DFT results

At the r2SCAN level, BaBe2N2 [I4/mcm] (at 300 K) shows a lattice thermal conductivity of 13 W/(m K), an isotopically pure lattice thermal conductivity of 13 W/(m K), a lattice thermal conductivity in 100 nm grains of 10 W/(m K), a lattice thermal diffusivity of 6.7 mm²/s, an isochoric heat capacity of 1.97 MJ/(m³ K) and a heat capacity weighted anharmonic linewidth percent of frequency of 1.6. According to r2SCAN, Bi₂DyLi₃S₆ [C2/m] has a formation energy of -1.27 eV/atom. At the r²SCAN+rVV10 level, OsGd₄Cl₄ [C2/c] shows a mean Bader charge (Gd) of 1.51 e, a mean Bader charge (Os) of -2.78 e and a mean Bader charge (Cl) of -0.82 e. According to HSE06 + spin-orbit coupling, electrons in AsSe₂ [C2/m] has a highest power factor over relaxation time (300 K) of 19 ×10¹⁰ W/(m K² s), a highest power factor over relaxation time (600 K) of 45 ×10¹⁰ W/(m K² s) and a highest power factor over relaxation time (900 K) of 67 ×10¹⁰ W/(m K² s).